Calculated properties

C18H11ClN2S (P-1) was studied in r2SCAN+rVV10, where its quadrupole coupling size (Cl) equals 67.4 MHz and its highest NQR line (Cl) equals 33.8 MHz.